Task: estimate the r2SCAN result for SrBi2Ta2O9 [Aea2].
Answer: largest purely electronic Pockels coefficient r_el 1.03 pm/V

Task: estimate the r2SCAN result for orthorhombic Zr2CaBaO6 [Imm2].
Answer: largest purely electronic Pockels coefficient r_el 0.65 pm/V